Computed values

Within r²SCAN, against HSE06's band edges, sulfur-site phosphorus (P_{S}) in Al4BeS13Si2Tl4 (space group I-4c2) is found to have a dopant acceptor level above the VBM of 0.81 eV and an ionization energy of the deepest defect level, measured from the nearer band edge of 0.81 eV.

Within DFT (r2SCAN), intermetallic Sr2IrZn7 (space group P-4m2) is found to have a calculated density of 7.04 g/cm³.

Within r²SCAN+rVV10, the (103) surface of strontium tin telluride (SrSn4Te5) (space group Immm) (terminated by a half-occupied layer of SrTe, with SnTe beneath) is found to have a mean in-plane tensile surface stress of -0.1 N/m.

CoC6O2N6H8 (space group C2/m) was studied in r²SCAN+rVV10 and HSE06 (remark: has imaginary modes), where its ε_∞ equals 2.63, its ionic part of the relative permittivity equals 1.29, its refr. index equals 1.62, its n_max − n_min equals 0.331, its normal-incidence reflectivity from ε_∞ equals 0.056 and its electronic dipole polarizability equals 20.1 Å³ per formula unit.